Simulation summary

rhombohedral ordered RuGe0.75Sn0.25 (R3, rhombohedral) / MACE-MPA-0 (machine-learned potential) / cell volume (hexagonal axes, 24 atoms) 368.7 Å³
Ta5Al3C (P63/mcm) / r²SCAN / cell volume (18 atoms) 277.4 Å³ / volume per atom 15.41 Å³
cubic Ca2OsH6 (calcium osmium hydride) (Fm-3m, cubic) / PBE / cell volume (Z = 4) 380.8 Å³
cuprostibite (Cu2Sb) / PET-OMat-S (machine-learned potential) / cell volume (6 atoms) 98.77 Å³
CdPoO3 (R-3) / r²SCAN / cell volume (hexagonal axes) 438.3 Å³ / number of formula units Z 6
triclinic ordered In1.5Ga0.5SSe2 (P1, triclinic) / r²SCAN / cell volume (10 atoms) 278.2 Å³
orthorhombic Sn2Ge3SeTe4 (Imm2, orthorhombic) / r²SCAN / cell volume 583.4 Å³ / number of formula units Z 2
ZrTaSi4 (F222) / r²SCAN / cell volume 369.1 Å³ / number of atoms in the cell 24